First-principles data

monoclinic Co1 K2 O12 P4 [Cc, No. 9] by r2SCAN+U -> mean Bader charge (K) 0.90 e, mean Bader charge (Co) 1.52 e, mean Bader charge (P) 3.87 e, mean Bader charge (O) -1.57 e
tetragonal As3 Mg4 Na1 O12 [I-42d, No. 122] by r²SCAN -> energy above hull 0.0 meV/atom, cohesive energy 4.75 eV/atom, density 4.01 g/cm³
rhombohedral F6 K2 Na1 V1 [R-3m, No. 166] by r2SCAN+U -> electron density of states mass 10 m_e, effective density of conduction states at 300 K 8.2e+20 per cm³, distance to the next conduction band of its spin 2.15 eV, distance to the conduction bottom of the other spin 1.24 eV, hole mass 23 m_e, hole density of states mass 15 m_e
amorphous Si60Al40 oxynitride with 31% N by r2SCAN+rVV10 (remark: a learned potential made the glass) -> density 2.85 g/cm³
TiAsTe4 [C2/m] by r2SCAN+rVV10 -> volume 28.1 Å³ per atom
tetragonal Al2 C1 S1 [P-4m2, No. 115], interstitial H (H(i)), in the growth limit that most favours this defect by r2SCAN with HSE06 band edges -> formation energy with Fermi level in mid gap 0.05 eV
cubic Ag1 Sb1 Sn1 [F-43m, No. 216] by r²SCAN -> volume 26.3 Å³ per atom
tetragonal Cd2 Si1 Te4 [I-42m, No. 121] by r2SCAN+rVV10 -> mean Bader basin volume (Cd) 24.2 Å³, mean Bader basin volume (Si) 16.4 Å³, mean Bader basin volume (Te) 43.1 Å³
tetragonal Al5 Ir4 Mo1 [P4/mmm, No. 123] by MACE-MPA-0 (machine-learned potential) -> energy of formation -0.78 eV per atom
BeTe(001) with a V3Sn overlayer by r2SCAN with HSE06 band edges (remark: this method failed its lab check) -> electron barrier 1.80 eV, hole barrier 0.61 eV
rhombohedral Al1 Cr1 O3 [R-3, No. 148], T/K = 600 by r2SCAN+U -> lattice thermal conductivity (a) 13 W/(m K), lattice thermal conductivity (b) 13 W/(m K), lattice thermal conductivity (c) 14 W/(m K)
non-crystalline ZnSnO (atomic ratio Zn:Sn:O = 20:20:60), substitutional C on the O site (CO), ⟨…⟩ over sites by HSE06 (remark: this method failed its lab check; a learned potential made the glass; only 3 of 6 sites gave a value; often metastable) -> transition level above valence band (+2/+1) 2.91 eV, transition level below conduction band (+2/+1) -0.36 eV
rhombohedral Cu3 Ir4 [R3, No. 146], pressure: 5 GPa by r²SCAN -> density of states within about 0.2 eV of the Fermi level 0.903 states/eV per atom
TaNb2Mn [P4/mmm] by r²SCAN -> mean Bader charge (Ta) -0.11 e, mean Bader charge (Nb) 0.27 e, mean Bader charge (Mn) -0.42 e
orthorhombic Mo1 Nb1 Ta4 [Amm2, No. 38] by MACE-MPA-0 (machine-learned potential) -> transverse speed of sound in a polycrystal 1.718 km/s, elastic Debye temperature 222.1 K
monoclinic As2 P1 Sn2 Sr2 [C2/m, No. 12] by r2SCAN+rVV10 -> absorption of a small sphere in water (400 to 700 nm) 8.8 μm²/μm³, absorption of a small sphere in water (700 to 1350 nm) 4.0 μm²/μm³
4H-SiC(0001) with a NbGe2 overlayer by r²SCAN -> interface energy 1.93 J/m²
monoclinic Ba2 Cd1 Sr1 Te4 [P2/m, No. 10] by PBEsol -> transverse speed of sound in a polycrystal 1.660 km/s, elastic Debye temperature 166.5 K
monoclinic Cd1 Cu2 S3 Se1 Si1 [Cm, No. 8], substitutional Mg on the Cu site (MgCu) by HSE06 -> transition level above valence band (+1/0) 2.06 eV, transition level below conduction band (+1/0) 0.03 eV
orthorhombic Mg1 Pt3 Zn2 [Cmmm, No. 65] by r²SCAN -> mean Bader charge (Mg) 1.63 e, mean Bader charge (Pt) -0.96 e, mean Bader charge (Zn) 0.63 e
La2C2S [C2/c] by r²SCAN -> absorption of a small sphere in water (400 to 700 nm) 29 μm²/μm³, absorption of a small sphere in water (700 to 1350 nm) 11 μm²/μm³
monoclinic Ni4 Pd1 Pt2 [C2/m, No. 12] by HSE06 (remark: doubtful: it includes the strain energy of another functional's geometry) -> energy of formation -0.20 eV per atom
monoclinic Hf3 Si4 Ti1 [Pm, No. 6] by r²SCAN -> mean Bader basin volume (Hf) 14.4 Å³, mean Bader basin volume (Ti) 11.1 Å³, mean Bader basin volume (Si) 19.2 Å³
ZrTiSe4 [P2/m], -3% uniaxial strain along [010] by LDA -> density of states within about 0.2 eV of the Fermi level 0.235 states/eV per atom
monoclinic Mg7 O24 Si8 [C2/m, No. 12] by r²SCAN -> isochoric specific heat at 298 K 0.800 J/(g K)
TeF4 [P212121], holes by HSE06 + spin-orbit coupling -> highest power factor over relaxation time (300 K) 13 ×10¹⁰ W/(m K² s), highest power factor over relaxation time (600 K) 28 ×10¹⁰ W/(m K² s), highest power factor over relaxation time (900 K) 39 ×10¹⁰ W/(m K² s)
monoclinic La3 Te6 Y1 [P21/c, No. 14] by r2SCAN + spin-orbit coupling -> valence spin splitting 0.00 meV, valence spin splitting coefficient α 0.00 eV Å, conduction spin splitting 0.00 meV, conduction spin splitting coefficient α 0.00 eV Å
orthorhombic Ag1 Au1 In4 Yb2 [Amm2, No. 38] by SCAN (remark: 4f levels left out) -> calculated band gap 0.00 eV
tetragonal Cl2 Cs1 [I4/mmm, No. 139], -0.5% [100] uniaxial strain by r²SCAN -> lowest optical phonon at the zone centre (negative if imaginary) 20.89 cm⁻¹, mean electronic relative permittivity 2.972, long-wavelength refractive index (mean over directions) 1.724
triclinic Bi1 Cu2 In1 Te4 [P1, No. 1] by r2SCAN+rVV10 -> density 6.79 g/cm³, energy above competing phases 24 meV/atom, cohesive energy 3.17 eV/atom
RbSrPO4 [Pnma], electrons by r2SCAN + spin-orbit coupling -> highest power factor over relaxation time (300 K) 2.8 ×10¹⁰ W/(m K² s), highest power factor over relaxation time (600 K) 7.7 ×10¹⁰ W/(m K² s), highest power factor over relaxation time (900 K) 14 ×10¹⁰ W/(m K² s)
Sn2Te3 [Pnma], sheet, 1 layer by r2SCAN+rVV10 -> cleavage energy 0.40 J/m²